{"compound": "SrCs3Ge2Cl9", "space_group": "P-3m1, #164", "method": "r2SCAN+rVV10", "closest Ge–Cl contact distance [angstrom]": 2.61, "closest Sr–Cl contact distance [angstrom]": 2.81, "closest Cs–Cl contact distance [angstrom]": 3.74}
{"compound": "CaO4Cl2", "system": "neutral calcium vacancy (V_Ca) in a sheet, 28-atom cell", "method": "r2SCAN+rVV10", "total spin moment per cell [μ_B]": 2, "largest on-site spin moment [μ_B]": 0.078}
{"compound": "MoN2", "space_group": "P-6m2, #187", "method": "r²SCAN", "m_e* in the ab plane [m₀]": 0.48, "electron effective mass along c [m₀]": 1.8}
{"compound": "Al2Cu2Pd2TiMg", "space_group": "P-4m2, #115", "method": "r²SCAN", "wavelength at the reflectance minimum [nm]": 560, "reflectance at the dip [%]": 48}
{"compound": "Mn3GeC", "space_group": "I4/mcm, #140", "system": "neutral manganese vacancy (V_Mn), site 4a at 0 0 0.25, Mn-rich", "method": "r²SCAN", "ΔE_f without atomic relaxation [eV]": 1.77, "change in total magnetic moment [μ_B]": 3.8}
{"compound": "AlBNP", "space_group": "R3m, #160", "system": "neutral interstitial oxygen (O_i), 64-atom cell, from the pure elements", "method": "r2SCAN+rVV10", "remark": "doubtful: it includes the strain energy of another functional's geometry", "formation energy [eV]": -2.30}
{"compound": "ZnLiPO4", "space_group": "Pna2_1, #33", "method": "r²SCAN", "remark": "signs depend on the cell's orientation", "purely electronic Pockels coefficient r23 [pm/V]": -0.43, "purely electronic Pockels coefficient r51 [pm/V]": 0.38, "purely electronic Pockels coefficient r42 [pm/V]": -0.43, "purely electronic Pockels coefficient r13 [pm/V]": 0.37, "purely electronic Pockels coefficient r33 [pm/V]": 0.02}
{"compound": "SnNi5S2", "space_group": "I4/mmm, #139", "method": "r2SCAN+rVV10", "average QTAIM charge of Ni [e]": 0.10, "average QTAIM charge of Sn [e]": 0.57, "average QTAIM charge of S [e]": -0.52}
{"compound": "antiperovskite PdMn3N", "system": "neutral nitrogen vacancy (V_N), N-rich", "method": "r²SCAN", "formation energy [eV]": 1.77}
{"compound": "RuY3B7", "space_group": "Cmcm, #63", "method": "r²SCAN", "ε′(633 nm)": 9.9, "optical dielectric constant (imaginary part, 633 nm)": 12}
{"compound": "Ni4CoFe3", "space_group": "P4/mmm, #123", "method": "GGA-PBEsol", "density of states within about 0.2 eV of the Fermi energy [states/eV per atom]": 0.755, "spin polarization near the Fermi level [%]": -46.49, "largest on-site spin moment [μ_B]": 2.531}
{"compound": "Zn2Au3Ag2", "space_group": "Immm, #71", "method": "r²SCAN", "bare conduction-electron plasma energy E_p [eV]": 7.25, "minimum unscreened ħω_p over polarizations [eV]": 6.30, "−ε_1/ε_2 at 633 nm": 1.3, "solar absorptivity of the opaque material [%]": 24, "T_vis of a 10 nm film [%]": 32, "width of the hyperbolic region [eV]": 0.00}